C<sub>8</sub>H<sub>5</sub>F<sub>3</sub>O<sub>2</sub> (space group P2<sub>1</sub>/c)
functional: r²SCAN+rVV10
mean electron mass: 10.00 electron masses

TaNbCN (space group P3m1)
functional: r²SCAN+rVV10
density of states within about 0.4 eV of the Fermi level: 0.361 states/eV per atom

C<sub>8</sub>H<sub>14</sub>O<sub>8</sub> (space group P-1)
functional: r²SCAN+rVV10
mean electron mass: 14.00 electron masses

calcium molybdenum fluoride (CaMoF<sub>6</sub>) (space group R-3)
functional: r²SCAN+U
quadrupole coupling size (Mo): 9.32 MHz
highest NQR line (Mo): 2.80 MHz
field gradient Vzz (F): 8.56 ×10²¹ V/m²
field gradient's asymmetry (F): 0.34

hafnium tin nitride (Hf<sub>5</sub>Sn<sub>3</sub>N) (space group P6<sub>3</sub>/mcm)
functional: DFT (r2SCAN)
energy of formation: -0.78 eV per atom

W (110)/Fe2P-structured Pd<sub>2</sub>Si (0001) stack
functional: r²SCAN+rVV10
work of separation: 3.87 J/m²
work of adhesion (at most twice the metal's surface energy): 3.87 J/m²
contact angle: 91 degrees
spacing: 1.90 Å

Cu<sub>3</sub>Ga<sub>3</sub>Te<sub>4</sub>Se<sub>2</sub> (space group C2)
functional: r²SCAN+rVV10
hole mass (at 32° from the normal to the ab plane): 0.40 m_e
hole mass (along b): 0.54 m_e
hole mass (at 23° from [10−1]): 0.72 m_e

lutetium rhodium oxide (LuRh<sub>3</sub>O<sub>6</sub>) (space group C2/m), temperature: 300
functional: Boltzmann equation in PET-MAD, on a structure that the potential relaxed and DFT didn't
share of the lattice thermal conductivity that is tunnelling between modes at 300 K by the Boltzmann equation in a learned potential: 1.35 %
share of the heat-carrying phonons' scattering that is by four-phonon collisions at 300 K by the Boltzmann equation in a learned potential: 4.1 %
free path beyond which half of the heat is carried at 300 K by the Boltzmann equation in a learned potential: 29.7 nm
lattice thermal conductivity along a at 300 K by the Boltzmann equation in a learned potential: 29.73 W/(m K)
lattice thermal conductivity along b at 300 K by the Boltzmann equation in a learned potential: 22.23 W/(m K)
lattice thermal conductivity along c at 300 K by the Boltzmann equation in a learned potential: 9.99 W/(m K)

lanthanum yttrium oxide (LaYO<sub>3</sub>) (space group Pmn2<sub>1</sub>)
functional: DFT (r2SCAN)
volume: 14.3 Å³ per atom

KAg3ZrSe4 (space group P-43m), -0.8% uniaxial strain along [110]
functional: PET-OMat-S (machine-learned potential)
remark: without LO-TO splitting
top optical phonon: 274 cm⁻¹

yttrium rhodium arsenide (Y<sub>2</sub>RhAs<sub>2</sub>) (space group P6<sub>3</sub>/mmc)
functional: DFT (r2SCAN)
wavelength (dip in reflectance): 540 nm
reflectance (dip in reflectance): 29 %

BaPuCl4 (space group C2/c)
functional: r²SCAN+U
mean Bader basin volume (Ba): 26.7 Å³
mean Bader basin volume (Pu): 21.6 Å³
mean Bader basin volume (Cl): 30.9 Å³

4H-SiC (space group P63mc), As on C's site, site 2b at 1/3 2/3 0.44, in the growth that favours it most
functional: r²SCAN with HSE06 band edges
remark: further charges may be stable
formation energy with Fermi level at valence band top (charge +1): 1.27 eV
formation energy with Fermi level at valence band top (charge 0): 4.36 eV

intermetallic TiWMn<sub>2</sub> (space group Fm-3m)
functional: DFT (r2SCAN)
permittivity at 633 nm (ε1): 23
permittivity at 633 nm (ε2): 53

cadmium zirconium oxide (Cd<sub>2</sub>ZrO<sub>4</sub>) (space group Imma)
functional: SevenNet-0 (machine-learned potential)
lowest optical phonon at the zone centre (negative if imaginary): 50.83 cm⁻¹

ordered Hf<sub>2</sub>Ni<sub>2</sub>GaSb<sub>0.5</sub>As<sub>0.5</sub> (space group Pm)
functional: DFT (r2SCAN)
volume: 15.8 Å³ per atom